{"compound": "Na5Zr2F13 (sodium zirconium fluoride)", "space_group": "C2/m", "method": "r2SCAN", "number of electrons in occupied 4d states per Zr atom": 1.5, "band center ε_4d − E_VBM of occupied Zr states [eV]": -2.61, "number of electrons in occupied 2p states per F atom": 5.6, "band center ε_2p − E_VBM of occupied F states [eV]": -1.39}
{"compound": "Cs2Y2US6 (cesium yttrium uranium sulfide)", "space_group": "C2/m", "method": "r²SCAN+rVV10", "number of electrons in occupied 5p states per Cs atom": 6.0, "band center ε_5p − E_VBM of occupied Cs states [eV]": -8.93, "number of electrons in occupied 4d states per Y atom": 1.7, "number of electrons in occupied 6d states per U atom": 2.3, "number of electrons in occupied 5f states per U atom": 2.8, "band center ε_5f − E_VBM of occupied U states [eV]": -0.70}
{"compound": "TiTa3Cr8", "space_group": "R3m", "method": "r2SCAN", "number of electrons in occupied 3d states per Ti atom": 2.8, "titanium 3d band centre (filled states only, Fermi level at zero) [eV]": -1.82, "number of electrons in occupied 5d states per Ta atom": 3.9, "tantalum 5d band centre (filled states only, Fermi level at zero) [eV]": -2.41, "number of electrons in occupied 3d states per Cr atom": 5.2, "chromium 3d band centre (filled states only, Fermi level at zero) [eV]": -2.16}
{"compound": "Ti2V4Fe3C3 (titanium vanadium iron carbide)", "space_group": "C2/c", "method": "r2SCAN", "number of electrons in occupied 2p states per C atom": 3.3, "carbon 2p band centre (filled states only, Fermi level at zero) [eV]": -4.31}
{"compound": "PdTi4S8 (palladium titanium sulfide)", "space_group": "R-3m", "method": "r2SCAN", "number of electrons in occupied 4d states per Pd atom": 9.1, "palladium 4d band centre (filled states only, Fermi level at zero) [eV]": -2.21, "number of electrons in occupied 3d states per Ti atom": 2.6, "titanium 3d band centre (filled states only, Fermi level at zero) [eV]": -3.58, "number of electrons in occupied 3p states per S atom": 4.6, "sulfur 3p band centre (filled states only, Fermi level at zero) [eV]": -3.70}
{"compound": "intermetallic TiNbZnSn", "space_group": "Pmmm", "method": "r2SCAN", "number of electrons in occupied 5s states per Sn atom": 1.4, "tin 5s band centre (filled states only, Fermi level at zero) [eV]": -8.58, "number of electrons in occupied 5p states per Sn atom": 3.3, "tin 5p band centre (filled states only, Fermi level at zero) [eV]": -3.64}
{"compound": "intermetallic La3Ag5", "space_group": "Fdd2", "method": "r2SCAN", "number of electrons in occupied 5d states per La atom": 2.3, "lanthanum 5d band centre (filled states only, Fermi level at zero) [eV]": -1.92, "number of electrons in occupied 4f states per La atom": 0.1, "lanthanum 4f band centre (filled states only, Fermi level at zero) [eV]": -1.95, "number of electrons in occupied 4d states per Ag atom": 9.7, "silver 4d band centre (filled states only, Fermi level at zero) [eV]": -5.22}
{"compound": "intermetallic Ba2Au4AlSn3", "space_group": "P-4m2", "method": "r2SCAN", "number of electrons in occupied 5p states per Ba atom": 6.0, "barium 5p band centre (filled states only, Fermi level at zero) [eV]": -13.58, "number of electrons in occupied 5d states per Au atom": 9.7, "gold 5d band centre (filled states only, Fermi level at zero) [eV]": -4.92, "number of electrons in occupied 3p states per Al atom": 2.4, "aluminum 3p band centre (filled states only, Fermi level at zero) [eV]": -2.90}
{"compound": "C16H13BrOS", "space_group": "Cc", "method": "r²SCAN+rVV10", "number of electrons in occupied 2p states per C atom": 2.8, "band center ε_2p − E_VBM of occupied C states [eV]": -5.23, "number of electrons in occupied 1s states per H atom": 0.7, "band center ε_1s − E_VBM of occupied H states [eV]": -6.13, "number of electrons in occupied 2p states per O atom": 4.6, "band center ε_2p − E_VBM of occupied O states [eV]": -3.38}
{"compound": "AgRu(PO4)2", "space_group": "C2/m", "method": "r2SCAN", "number of electrons in occupied 4d states per Ag atom": 9.6, "silver 4d band centre (filled states only, Fermi level at zero) [eV]": -2.10, "number of electrons in occupied 4d states per Ru atom": 5.7, "ruthenium 4d band centre (filled states only, Fermi level at zero) [eV]": -4.40, "number of electrons in occupied 3p states per P atom": 1.0, "phosphorus 3p band centre (filled states only, Fermi level at zero) [eV]": -6.35}
{"compound": "C12H14Br2N2O4Zn", "space_group": "P-1", "method": "r²SCAN+rVV10", "number of electrons in occupied 2p states per N atom": 2.4, "band center ε_2p − E_VBM of occupied N states [eV]": -6.71, "number of electrons in occupied 1s states per H atom": 0.7, "band center ε_1s − E_VBM of occupied H states [eV]": -5.89, "number of electrons in occupied 3d states per Zn atom": 10, "band center ε_3d − E_VBM of occupied Zn states [eV]": -5.14}
{"compound": "GeTe2O6", "space_group": "C2/c", "method": "r2SCAN", "number of electrons in occupied 4s states per Ge atom": 0.5, "band center ε_4s − E_VBM of occupied Ge states [eV]": -8.12, "number of electrons in occupied 4p states per Ge atom": 1.0, "band center ε_4p − E_VBM of occupied Ge states [eV]": -4.71, "number of electrons in occupied 5s states per Te atom": 1.4, "band center ε_5s − E_VBM of occupied Te states [eV]": -8.32}
{"compound": "intermetallic Sr2Au4ZnGa3", "space_group": "P-4m2", "method": "r2SCAN", "number of electrons in occupied 5d states per Au atom": 9.6, "gold 5d band centre (filled states only, Fermi level at zero) [eV]": -5.03, "number of electrons in occupied 3d states per Zn atom": 10, "zinc 3d band centre (filled states only, Fermi level at zero) [eV]": -7.57, "number of electrons in occupied 4s states per Ga atom": 1.5, "gallium 4s band centre (filled states only, Fermi level at zero) [eV]": -6.37}
{"compound": "Ta6Mn5Co", "space_group": "Immm", "method": "r2SCAN", "number of electrons in occupied 5d states per Ta atom": 4.0, "tantalum 5d band centre (filled states only, Fermi level at zero) [eV]": -2.90, "number of electrons in occupied 3d states per Mn atom": 6.0, "manganese 3d band centre (filled states only, Fermi level at zero) [eV]": -1.98, "number of electrons in occupied 3d states per Co atom": 7.7, "cobalt 3d band centre (filled states only, Fermi level at zero) [eV]": -2.88}
{"compound": "indium(III) arsenate", "space_group": "Pnma", "method": "r2SCAN", "number of electrons in occupied 4p states per As atom": 1.2, "band center ε_4p − E_VBM of occupied As states [eV]": -4.34, "number of electrons in occupied 2p states per O atom": 4.9, "band center ε_2p − E_VBM of occupied O states [eV]": -2.12}
{"compound": "Y2RuGaC (yttrium ruthenium gallium carbide)", "space_group": "P4/mmm", "method": "r2SCAN", "number of electrons in occupied 4d states per Y atom": 2.0, "yttrium 4d band centre (filled states only, Fermi level at zero) [eV]": -2.68, "number of electrons in occupied 4d states per Ru atom": 7.0, "ruthenium 4d band centre (filled states only, Fermi level at zero) [eV]": -2.61, "number of electrons in occupied 4s states per Ga atom": 1.2, "gallium 4s band centre (filled states only, Fermi level at zero) [eV]": -6.52}
{"compound": "NiSiAsP2", "space_group": "Cm", "method": "r2SCAN", "number of electrons in occupied 3d states per Ni atom": 8.8, "nickel 3d band centre (filled states only, Fermi level at zero) [eV]": -3.19, "number of electrons in occupied 3p states per Si atom": 2.6, "silicon 3p band centre (filled states only, Fermi level at zero) [eV]": -5.01, "number of electrons in occupied 4s states per As atom": 1.6, "arsenic 4s band centre (filled states only, Fermi level at zero) [eV]": -11.92}
{"compound": "Na3Sr(O2)4", "space_group": "Fmmm", "method": "r2SCAN", "number of electrons in occupied 2p states per O atom": 4.4, "oxygen 2p band centre (filled states only, Fermi level at zero) [eV]": -4.22}
{"compound": "intermetallic LaRhPdGa2", "space_group": "P4/nmm", "method": "r2SCAN", "number of electrons in occupied 4d states per Pd atom": 9.2, "palladium 4d band centre (filled states only, Fermi level at zero) [eV]": -3.55, "number of electrons in occupied 4s states per Ga atom": 1.2, "gallium 4s band centre (filled states only, Fermi level at zero) [eV]": -6.69, "number of electrons in occupied 4p states per Ga atom": 2.0, "gallium 4p band centre (filled states only, Fermi level at zero) [eV]": -2.81}
{"compound": "LaRh3GeB", "space_group": "Cmcm", "method": "r2SCAN", "number of electrons in occupied 4s states per Ge atom": 1.4, "germanium 4s band centre (filled states only, Fermi level at zero) [eV]": -9.40, "number of electrons in occupied 4p states per Ge atom": 2.7, "germanium 4p band centre (filled states only, Fermi level at zero) [eV]": -3.59, "number of electrons in occupied 2p states per B atom": 2.3, "boron 2p band centre (filled states only, Fermi level at zero) [eV]": -4.61}
{"compound": "C2H10Ce2F10N2", "space_group": "C2/c", "method": "r²SCAN+rVV10", "number of electrons in occupied 2p states per N atom": 4.1, "band center ε_2p − E_VBM of occupied N states [eV]": -5.25, "number of electrons in occupied 1s states per H atom": 0.6, "band center ε_1s − E_VBM of occupied H states [eV]": -4.65, "number of electrons in occupied 5d states per Ce atom": 1.1, "band center ε_5d − E_VBM of occupied Ce states [eV]": -2.41}
{"compound": "Zr2TiNi2Pd2As4", "space_group": "Pm", "method": "r2SCAN", "number of electrons in occupied 4d states per Pd atom": 9.1, "palladium 4d band centre (filled states only, Fermi level at zero) [eV]": -4.09, "number of electrons in occupied 4s states per As atom": 1.6, "arsenic 4s band centre (filled states only, Fermi level at zero) [eV]": -12.10, "number of electrons in occupied 4p states per As atom": 3.8, "arsenic 4p band centre (filled states only, Fermi level at zero) [eV]": -4.24}
{"compound": "Y166", "space_group": "P6/mmm", "method": "r2SCAN", "number of electrons in occupied 4d states per Y atom": 2.4, "yttrium 4d band centre (filled states only, Fermi level at zero) [eV]": -2.47, "number of electrons in occupied 3d states per Mn atom": 5.7, "manganese 3d band centre (filled states only, Fermi level at zero) [eV]": -2.99, "number of electrons in occupied 5s states per Sn atom": 1.5, "tin 5s band centre (filled states only, Fermi level at zero) [eV]": -7.73}
{"compound": "PdPtAuB (palladium platinum gold boride)", "space_group": "R3m", "method": "r2SCAN", "number of electrons in occupied 4d states per Pd atom": 9.2, "palladium 4d band centre (filled states only, Fermi level at zero) [eV]": -3.39, "number of electrons in occupied 5d states per Pt atom": 8.8, "platinum 5d band centre (filled states only, Fermi level at zero) [eV]": -4.09, "number of electrons in occupied 5d states per Au atom": 9.8, "gold 5d band centre (filled states only, Fermi level at zero) [eV]": -3.80}